Computed values

Task: estimate the DFT (r2SCAN) result for hexagonal RbMg(CO3)F (space group P-62m).
Answer: average atomic basin volume of rubidium from Bader analysis 23.7 Å^3, average atomic basin volume of magnesium from Bader analysis 4.6 Å^3, average atomic basin volume of carbon from Bader analysis 3.5 Å^3, average atomic basin volume of oxygen from Bader analysis 15.2 Å^3 and average atomic basin volume of fluorine from Bader analysis 14.9 Å^3

Task: estimate the DFT (r2SCAN) result for Rb2SiP4O13 (space group P-1).
Answer: average atomic basin volume of rubidium from Bader analysis 26.6 Å^3, average atomic basin volume of silicon from Bader analysis 2.5 Å^3, average atomic basin volume of phosphorus from Bader analysis 2.8 Å^3 and average atomic basin volume of oxygen from Bader analysis 15.8 Å^3

Task: estimate the DFT (r2SCAN) result for tetragonal Pt7InBi2P2 (platinum indium bismuth phosphide) (space group I4/mmm).
Answer: average atomic basin volume of platinum from Bader analysis 19.9 Å^3, average atomic basin volume of indium from Bader analysis 13.1 Å^3, average atomic basin volume of bismuth from Bader analysis 23.8 Å^3 and average atomic basin volume of phosphorus from Bader analysis 14.9 Å^3

Q: What does DFT (r2SCAN) give for Sr3(PO4)2 (space group Cmce)?
A: The average atomic basin volume of strontium from Bader analysis is 17.3 Å^3, the average atomic basin volume of phosphorus from Bader analysis is 2.8 Å^3 and the average atomic basin volume of oxygen from Bader analysis is 16.9 Å^3.